First-principles data

zinc-blende ZnSe (space group F-43m), In on Zn's site next to a vacancy of Se
functional: HSE06
binding energy (positive if they attract) (Fermi level at the valence band's top): -1.16 eV
binding energy (positive if they attract) (Fermi level at mid-gap): 0.65 eV
binding energy (positive if they attract) (Fermi level at the conduction band's bottom): 1.80 eV
binding energy (positive if they attract) (between neutral defects): 1.32 eV

Ge-I, carbon on a lattice site neighboring carbon on a lattice site
functional: HSE06
binding energy (positive if they attract) (Fermi level at the valence band's top): -1.11 eV
binding energy (positive if they attract) (Fermi level at mid-gap): -1.11 eV
binding energy (positive if they attract) (Fermi level at the conduction band's bottom): -0.69 eV
binding energy (positive if they attract) (between neutral defects): -1.11 eV

4H-CSi (space group P63mc, #186), carbon-site nitrogen neighboring fluorine at an interstitial site
functional: r²SCAN
binding energy (positive if they attract) (N_C(+1) + F_i(+1) → N_C–F_i(+2)): -0.15 eV
binding energy (positive if they attract) (N_C(+1) + F_i(-1) → N_C–F_i(0)): 0.89 eV

zincblende InP (space group F-43m, #216), indium-site zinc neighboring a phosphorus vacancy defect
functional: HSE06
binding energy (positive if they attract) (Zn_In(-1) + v_P(+3) → Zn_In–v_P(+2)): 1.26 eV
binding energy (positive if they attract) (Zn_In(-1) + v_P(+1) → Zn_In–v_P(0)): 0.75 eV

Si-I, bismuth on a lattice site neighboring indium on a lattice site
functional: HSE06
binding energy (positive if they attract) (Bi_Si(+1) + In_Si(-1) → Bi_Si–In_Si(0)): 0.61 eV

β-Ga2O3 (space group C2/m), Li on Ga's site next to a vacancy of O
functional: PBE0
binding energy (positive if they attract) (Li_Ga(0) + v_O(+2) → Li_Ga–v_O(+2)): 1.16 eV
binding energy (positive if they attract) (Li_Ga(-1) + v_O(+2) → Li_Ga–v_O(+1)): 1.88 eV
binding energy (positive if they attract) (Li_Ga(-2) + v_O(+2) → Li_Ga–v_O(0)): 2.52 eV
binding energy (positive if they attract) (Li_Ga(-2) + v_O(0) → Li_Ga–v_O(-2)): 0.91 eV

baddeleyite-type HfO2, oxygen-site carbon neighboring hafnium-site yttrium
functional: HSE06
remark: C_O–Y_Hf(+5) has rearranged away from the named sites; C_O–Y_Hf(+5) may not be converged; the host may rearrange around C_O(+6); C_O(+6) may not be converged
binding energy (positive if they attract) (C_O(+6) + Y_Hf(-1) → C_O–Y_Hf(+5)): 1.55 eV

bixbyite In2O3 (space group Ia-3, #206), indium-site gallium neighboring indium-site silicon
functional: HSE06
binding energy (positive if they attract) (Fermi level at the host's own trapped hole's level): 0.57 eV
binding energy (positive if they attract) (Fermi level at mid-gap): 0.16 eV
binding energy (positive if they attract) (Fermi level at the conduction band's bottom): 0.16 eV
binding energy (positive if they attract) (between neutral defects): 0.16 eV